DFT results

* rhombohedral NbSeTe in R3m, no. 160: rVV10 volume of the unit cell (hexagonal axes, Z = 3) 228.4 Å³
* YMgCo2Ni2 in Imm2: DFT-r2SCAN volume of the unit cell 171.6 Å³, number of atoms in the cell 12
* orthorhombic Ga₂In₂SeTe₃ in Fmm2, no. 42: DFT-PBEsol volume of the unit cell 876.7 Å³, number of formula units Z 4, volume per atom 27.40 Å³
* Au2Hg2Sc2TeS5 in P1: HISS volume of the unit cell 313.1 Å³, number of atoms in the cell 12
* monoclinic HfCa₂Se₄ in P2₁/m, no. 11: DFT-PBEsol volume of the unit cell (14 atoms) 378.7 Å³
* NbMoS4 in P-6m2: DFT (LDA) volume of the unit cell (6 atoms) 105.1 Å³
* MgFeNi6C in F-43m: DFT-r2SCAN volume of the unit cell (Z = 4) 386.3 Å³
* MgHf5 in P-62m: DFT-PBEsol volume of the unit cell (6 atoms) 127.9 Å³